Calculated properties

Pollmann-Büttner model on r2SCAN+rVV10, with the ions' screening predicts that monoclinic Na2GeSe3 (P2_1/c, #14) has a phonon-screened direct-exciton binding energy E_b of 0.0715 eV and a phonon-screened direct exciton radius of 12.6 Å. Pollmann-Büttner model on r2SCAN, with the ions' screening gives kesterite CdCu2GeS4 a phonon-screened direct-exciton binding energy E_b of 0.0120 eV and a phonon-screened direct exciton radius of 53.3 Å.